Computed values

When SiS2-type beryllium dibromide is calculated with HSE06 hybrid DFT, the unit cell volume (12 atoms) is 412.2 Å³. When LaInBr [R-3m] is calculated with r²SCAN+rVV10, the unit cell volume (hexagonal axes) is 578.2 Å³ and the number of formula units Z is 6. We ran SevenNet-0 (machine-learned potential) on MgHg₇O₈ [P3m1] and found that its unit cell volume is 281.6 Å³ and its number of formula units Z is 1. When SrNdCoSi [P4/nmm] is calculated with r²SCAN+rVV10, the unit cell volume is 217.4 Å³ and the number of atoms in the cell is 8.